{"formula": "Pt2CuZn4", "sg": "P21/c", "xc": "r²SCAN", "electric field gradient Vzz at Cu [×10²¹ V/m²]": -9.67, "Cu-site field-gradient asymmetry parameter": 0.03, "Cu quadrupolar coupling constant CQ (absolute value) [MHz]": 51.5, "highest nuclear quadrupole resonance frequency of copper [MHz]": 25.7}
{"formula": "Ag2Cd3P10", "sg": "R3m", "case": "C on P's site, site 3a at 0 0 0.53, in the growth that favours it most", "xc": "r2SCAN with HSE06 band edges", "E_form at the VBM (q = +1) [eV]": 2.46, "E_form at the VBM (q = 0) [eV]": 2.40, "E_form at the VBM (q = -1) [eV]": 2.59}
{"formula": "BaYCuS3", "sg": "Cmcm", "xc": "r²SCAN", "ε(0)": 14.1}
{"formula": "AlAsS2", "sg": "P2/c", "xc": "PET-OMAD-S (machine-learned potential)", "remark": "without LO-TO splitting", "ω_max(Γ) [cm-1]": 424}
{"formula": "AgNiAlF6", "sg": "P-31c", "case": "300 K", "xc": "r2SCAN+U", "median heat-carrier MFP [nm]": 6.6, "median group velocity of heat-carrying phonons [km s⁻¹]": 1.9, "median τ of heat-carrying phonons [ps]": 3.7}
{"formula": "Na2ScPuO6", "sg": "R-3", "xc": "HSE06", "calculated E_gap [eV]": 3.09}
{"formula": "Na(O2)2", "sg": "P4/mbm", "xc": "HSE06", "calculated E_gap [eV]": 1.39}
{"formula": "Nb3V(PO4)6", "sg": "P1", "xc": "r2SCAN+U", "formation enthalpy [eV/atom]": -2.70}
{"formula": "Rb2LiCrI6", "sg": "C2/m", "xc": "r2SCAN+U+rVV10", "me* [m₀]": 3.90}
{"formula": "La2Rh4NiPdB2", "sg": "I4/mmm", "case": "-1.5% [001] uniaxial strain", "xc": "r2SCAN+rVV10+SOC", "volume [Å³/atom]": 15.0}
{"formula": "Sc3Cu4Si4", "sg": "Immm", "xc": "r²SCAN", "dNN(Cu–Si) [Å]": 2.36, "dNN(Sc–Si) [Å]": 2.81}
{"formula": "PbHfO3", "sg": "Amm2", "xc": "PBEsol", "reciprocal of the direction-averaged inverse hole effective mass [m₀]": 0.575}
{"formula": "ScCoAl", "sg": "Pnma", "xc": "r²SCAN", "unscreened plasma frequency [eV]": 2.26, "√⟨v_F²⟩ [×10⁵ m/s]": 2.07, "ρ·λ [×10⁻¹⁶ Ω m²]": 21.6, "minimum plasma frequency [eV]": 2.07, "ħω_p (max) [eV]": 2.56, "resistivity–mean free path product along the best axis [×10⁻¹⁶ Ω m²]": 17.5}
{"formula": "Ga4As3P", "sg": "P-43m", "case": "P monovacancy, growth conditions most conducive to defect formation", "xc": "r2SCAN with HSE06 band edges", "remark": "further charges may be stable", "E_form at the VBM (q = +3) [eV]": 2.05, "E_form at the VBM (q = +2) [eV]": 2.29, "E_form at the VBM (q = +1) [eV]": 2.21, "E_form at the VBM (q = 0) [eV]": 3.05, "E_form at the VBM (q = -1) [eV]": 3.67, "E_form at the VBM (q = -2) [eV]": 5.19}
{"formula": "La2Ag5Zn12", "sg": "R-3m", "xc": "r²SCAN", "bare intraband plasma frequency ħω_p [eV]": 4.12, "minimum Drude plasma frequency over polarization directions [eV]": 3.97, "energy of the lowest plasmon mode [eV]": 11.19, "localized surface plasmon resonance quality factor −ε1/ε2 at 633 nm": 0.51, "solar absorptance αs (opaque) [%]": 29, "luminous transmittance of a 10 nm thick film [%]": 23}
{"formula": "GaAl(PO4)2", "sg": "C2", "xc": "r²SCAN", "Al quadrupolar coupling constant CQ (absolute value) [MHz]": 1.95, "highest nuclear quadrupole resonance frequency of aluminum [MHz]": 0.543, "electric field gradient Vzz at P [×10²¹ V/m²]": 0.53, "P-site field-gradient asymmetry parameter": 0.86}